{"compound": "Ru3Se5F2", "space_group": "P21", "method": "r2SCAN+rVV10", "theoretical energy band gap [eV]": 0.32}
{"compound": "orthorhombic calcium thiosilicate", "space_group": "No. 40", "method": "LDA", "remark": "doubtful: it includes the strain energy of another functional's geometry", "formation enthalpy [eV/atom]": -1.66}